Computed values

HSE06 + spin-orbit coupling predicts that electrons in Ag6SbAsS6 in R3 has a peak τ-scaled power factor σS²/τ at 300 K of 8.5 ×10¹⁰ W/(m K² s), a peak τ-scaled power factor σS²/τ at 600 K of 26 ×10¹⁰ W/(m K² s) and a peak τ-scaled power factor σS²/τ at 900 K of 40 ×10¹⁰ W/(m K² s). r²SCAN predicts that the (011) surface of Sm4RhSn4 in Pnma has a surface energy γ of 1.02 J m-2. r2SCAN with HSE06 band edges predicts that the O self-interstitial in Hf3SnO8 in No. 3 has a no. of unpaired e⁻ (charge +2) of 0.00, a no. of unpaired e⁻ (charge +1) of 1, a no. of unpaired e⁻ (charge 0) of 0.00 and a no. of unpaired e⁻ (charge -2) of 0.00. r2SCAN+U gives CoTiTeO6 in P-31c an AFM–PM transition temperature T_N of 14 K, a magnetic transition temperature (MFA) of 17 K, a Weiss constant θ of -16 K, a total magnon bandwidth W_mag of 3.1 meV, a fastest spin-wave speed of 2.0 km/s and a min. magnon speed of 1.6 km/s. LC-ωPBE gives La2YAlO6 in No. 148 a calculated direct gap E_g,dir of 11.82 eV. r2SCAN+rVV10 predicts that Rb2S5 in P212121 has a bulk elastic modulus of 16 GPa. SevenNet-0 (machine-learned potential) predicts that TiIrRuSn in I-4m2 (remark: doubtful: it relaxed to a cell whose proportions differ from the given one's by over 8%) has a lowest optical phonon frequency at Γ (imaginary shown as negative) of 26.00 cm-1. r2SCAN+rVV10 gives Ca3Te2Se in No. 71 (remark: without LO-TO splitting) a highest optical phonon frequency at Γ of 200 cm-1. optPBE-vdW gives SO3 in No. 14 a lowest optical phonon frequency at Γ (imaginary shown as negative) of 48.51 cm-1. r2SCAN+rVV10 with HSE06 band edges gives Fddd RuAl2(111) on P63/mmc BN(0001), fit 2 a valence-band offset (film minus the substrate) of 3.38 eV and a conduction-band offset (film minus the substrate) of -1.54 eV. HSE06 with spin-orbit coupling predicts that luzonite Ga0.75Al0.25As has an offset of the lowest direct bandgap above the fundamental bandgap (HSE06 hybrid functional with spin–orbit interaction) of 0.00 eV and a spin–orbit lowering of the HSE06 gap E_g of 0.12 eV. DFT-LDA gives ScIn3O6 in No. 146 a V/N of 12.3 Å3/atom.